Calculated properties

When triclinic Cu3AuS2 (P1, no. 1) is calculated with r2SCAN, the r.m.s. amplitude of vibration of sulfur parallel to the a axis at 298 K is 0.116 Å, the u_rms(S) along b at 298 K is 0.129 Å and the rms displacement of S along c at 298 K is 0.101 Å.
When trigonal BaAlSiH (P3m1, no. 156) is calculated with r2SCAN, the rms displacement of H along c at 298 K is 0.139 Å and the √⟨u_⊥c²⟩ of H at 298 K is 0.153 Å.
When hexagonal BaGaAsO (P63mc, no. 186) is calculated with r2SCAN, the rms displacement of O along c at 298 K is 0.093 Å and the √⟨u_⊥c²⟩ of O at 298 K is 0.107 Å.
We ran r2SCAN+rVV10 on Ag2CdSnTe3S (Cm) and found that its r.m.s. amplitude of vibration of tin parallel to the a axis at 298 K is 0.129 Å, its u_rms(Sn) along b at 298 K is 0.122 Å, its rms displacement of Sn along c at 298 K is 0.129 Å, its r.m.s. amplitude of vibration of tellurium parallel to the a axis at 298 K is 0.164 Å, its u_rms(Te) along b at 298 K is 0.141 Å and its rms displacement of Te along c at 298 K is 0.152 Å.
When Sr3W2O9 (C2/c) is calculated with r2SCAN, the r.m.s. amplitude of vibration of strontium parallel to the a axis at 298 K is 0.091 Å, the u_rms(Sr) along b at 298 K is 0.091 Å, the rms displacement of Sr along c at 298 K is 0.099 Å, the r.m.s. amplitude of vibration of tungsten parallel to the a axis at 298 K is 0.063 Å, the u_rms(W) along b at 298 K is 0.065 Å and the rms displacement of W along c at 298 K is 0.060 Å.
We ran r2SCAN on triclinic Li4As2O7 (P-1, no. 2) and found that its r.m.s. amplitude of vibration of lithium parallel to the a axis at 298 K is 0.109 Å, its u_rms(Li) along b at 298 K is 0.121 Å, its rms displacement of Li along c at 298 K is 0.116 Å, its r.m.s. amplitude of vibration of arsenic parallel to the a axis at 298 K is 0.081 Å, its u_rms(As) along b at 298 K is 0.080 Å and its rms displacement of As along c at 298 K is 0.081 Å.
We ran r2SCAN on SrGa2Si2O8 feldspar and found that its r.m.s. amplitude of vibration of strontium parallel to the a axis at 298 K is 0.115 Å, its u_rms(Sr) along b at 298 K is 0.132 Å, its rms displacement of Sr along c at 298 K is 0.092 Å, its r.m.s. amplitude of vibration of gallium parallel to the a axis at 298 K is 0.081 Å, its u_rms(Ga) along b at 298 K is 0.088 Å and its rms displacement of Ga along c at 298 K is 0.083 Å.
We ran r2SCAN+U on orthorhombic Cs2CoSiO4 (Cmc21, no. 36) and found that its r.m.s. amplitude of vibration of cesium parallel to the a axis at 298 K is 0.119 Å, its u_rms(Cs) along b at 298 K is 0.144 Å, its rms displacement of Cs along c at 298 K is 0.135 Å, its r.m.s. amplitude of vibration of cobalt parallel to the a axis at 298 K is 0.098 Å, its u_rms(Co) along b at 298 K is 0.122 Å and its rms displacement of Co along c at 298 K is 0.106 Å.
When triclinic BaMn2(P2O7)2 (P-1, no. 2) is calculated with r2SCAN+U, the r.m.s. amplitude of vibration of barium parallel to the a axis at 298 K is 0.115 Å, the u_rms(Ba) along b at 298 K is 0.085 Å, the rms displacement of Ba along c at 298 K is 0.128 Å, the r.m.s. amplitude of vibration of manganese parallel to the a axis at 298 K is 0.066 Å, the u_rms(Mn) along b at 298 K is 0.063 Å and the rms displacement of Mn along c at 298 K is 0.085 Å.
When wurtzite ZnO (P63mc, no. 186) is calculated with r2SCAN, the rms displacement of Zn along c at 298 K is 0.091 Å, the √⟨u_⊥c²⟩ of Zn at 298 K is 0.085 Å, the rms displacement of O along c at 298 K is 0.088 Å and the √⟨u_⊥c²⟩ of O at 298 K is 0.083 Å.
When rhombohedral CoNiSi4 (R-3m, no. 166) is calculated with r2SCAN, the rms displacement of Co along c at 298 K is 0.061 Å, the √⟨u_⊥c²⟩ of Co at 298 K is 0.059 Å, the rms displacement of Ni along c at 298 K is 0.062 Å, the √⟨u_⊥c²⟩ of Ni at 298 K is 0.065 Å, the rms displacement of Si along c at 298 K is 0.065 Å and the √⟨u_⊥c²⟩ of Si at 298 K is 0.066 Å.
When trigonal Ba3MgSb2O9 (P-3m1, no. 164) is calculated with r2SCAN, the rms displacement of Ba along c at 298 K is 0.071 Å, the √⟨u_⊥c²⟩ of Ba at 298 K is 0.071 Å, the rms displacement of Mg along c at 298 K is 0.074 Å, the √⟨u_⊥c²⟩ of Mg at 298 K is 0.073 Å, the rms displacement of Sb along c at 298 K is 0.050 Å and the √⟨u_⊥c²⟩ of Sb at 298 K is 0.052 Å.
When orthorhombic NbFeAs (Pnma, no. 62) is calculated with r2SCAN, the r.m.s. amplitude of vibration of niobium parallel to the a axis at 298 K is 0.072 Å, the u_rms(Nb) along b at 298 K is 0.076 Å, the rms displacement of Nb along c at 298 K is 0.071 Å, the r.m.s. amplitude of vibration of iron parallel to the a axis at 298 K is 0.076 Å, the u_rms(Fe) along b at 298 K is 0.090 Å and the rms displacement of Fe along c at 298 K is 0.074 Å.
We ran r2SCAN on monoclinic Ca2BiScO6 (P21/c, no. 14) and found that its r.m.s. amplitude of vibration of scandium parallel to the a axis at 298 K is 0.065 Å, its u_rms(Sc) along b at 298 K is 0.063 Å, its rms displacement of Sc along c at 298 K is 0.063 Å, its r.m.s. amplitude of vibration of oxygen parallel to the a axis at 298 K is 0.085 Å, its u_rms(O) along b at 298 K is 0.085 Å and its rms displacement of O along c at 298 K is 0.088 Å.
We ran r2SCAN+U on orthorhombic MnFe3O5 (Cmcm, no. 63) and found that its r.m.s. amplitude of vibration of manganese parallel to the a axis at 298 K is 0.078 Å, its u_rms(Mn) along b at 298 K is 0.081 Å, its rms displacement of Mn along c at 298 K is 0.105 Å, its r.m.s. amplitude of vibration of iron parallel to the a axis at 298 K is 0.068 Å, its u_rms(Fe) along b at 298 K is 0.071 Å and its rms displacement of Fe along c at 298 K is 0.071 Å.
We ran r2SCAN+U on trigonal Ba2Zn2Ga2Cr7Sn2O22 (P-3m1, no. 164) and found that its rms displacement of Ba along c at 298 K is 0.096 Å, its √⟨u_⊥c²⟩ of Ba at 298 K is 0.083 Å, its rms displacement of Zn along c at 298 K is 0.074 Å, its √⟨u_⊥c²⟩ of Zn at 298 K is 0.068 Å, its rms displacement of Ga along c at 298 K is 0.067 Å and its √⟨u_⊥c²⟩ of Ga at 298 K is 0.060 Å.